PET-OMat-S+D3(BJ) (machine-learned potential) run on černýite (copper cadmium tin sulfide) finished: cell volume V (16 atoms) = 333.3 Å³
PBE run on TlSbO3 (R-3) finished: unit cell volume (hexagonal axes, Z = 6) = 607.4 Å³
SevenNet-l3i5 (machine-learned potential) run on hexagonal dihafnium sulfide (Hf2S) (#194) finished: unit-cell volume = 117.1 Å³, number of atoms in the cell = 6, volume per atom = 19.52 Å³
PBEsol run on trigonal Zr3CN2 (#164) finished: unit-cell volume = 72.71 Å³, number of formula units Z = 1, volume per atom = 12.12 Å³
PBEsol run on ZrSi5N8 (R-3m) finished: unit cell volume (hexagonal axes) = 387.8 Å³, number of atoms in the cell = 42
mBEEF run on tetragonal PbGe3 (#115) finished: unit-cell volume = 108.5 Å³, number of atoms in the cell = 4
MACE-MPA-0 (machine-learned potential) run on NaCl-type plutonium monoantimonide finished: conventional cell volume (Z = 4) = 248.0 Å³
r²SCAN run on tetragonal La2ThO4Cl2 (#139) finished: conventional cell volume (Z = 2) = 322.0 Å³
r²SCAN run on NbWZn4 (F-43m) finished: volume of the conventional unit cell (Z = 4) = 338.6 Å³
PET-OMat-S (machine-learned potential) run on PdAu4Ag3 (I4/mmm) finished: volume of the conventional unit cell = 279.3 Å³, number of formula units Z = 2
r²SCAN run on tetragonal Cd4Zr3ScBi4 (#121) finished: cell volume V = 611.6 Å³, number of atoms in the cell = 24
PBEsol run on Zr3MoCN3 (Amm2) finished: cell volume V (Z = 2) = 183.9 Å³
r²SCAN run on cubic perovskite BaNbO3 (#221) finished: unit cell volume = 68.89 Å³, number of formula units Z = 1, volume per atom = 13.78 Å³
r²SCAN+rVV10 run on orthorhombic lithium chromium oxide (LiCrO2) (#62) finished: conventional cell volume = 133.8 Å³, number of atoms in the cell = 16
PBE+D3(BJ) run on monoclinic In3TeSeS (#8) finished: conventional cell volume (24 atoms) = 736.6 Å³, volume per atom = 30.69 Å³
revTPSS run on trigonal lead germanate (Pb5Ge3O11) (#143) finished: unit cell volume (Z = 3) = 990.7 Å³, volume per atom = 17.38 Å³
HSE06 run on cubic RhCu2 (#227) finished: volume of the conventional unit cell (24 atoms) = 301.5 Å³
PBE+U run on monoclinic PbFeTaO5 (#15) finished: unit cell volume (32 atoms) = 469.1 Å³, volume per atom = 14.66 Å³
EAM (force field) run on triclinic AlCo2Cu4 (#1) finished: unit cell volume (7 atoms) = 85.74 Å³
vdW-DF run on Rb2PtH6 (Fm-3m) finished: cell volume V (36 atoms) = 651.0 Å³
optB86b-vdW run on trigonal CsTa3O6(SeO3)2 (#164) finished: cell volume V (18 atoms) = 281.2 Å³
r²SCAN+rVV10 run on orthorhombic K2BaHgBi2 (#26) finished: conventional cell volume = 442.3 Å³, number of formula units Z = 2, volume per atom = 36.86 Å³
HSE06 run on triclinic LuMoO4Cl (#2) finished: volume of the unit cell = 237.0 Å³, number of atoms in the cell = 14
r²SCAN+rVV10 run on triclinic C26H22Cu3N8O10 (#2) finished: volume of the conventional unit cell (69 atoms) = 663.8 Å³, volume per atom = 9.620 Å³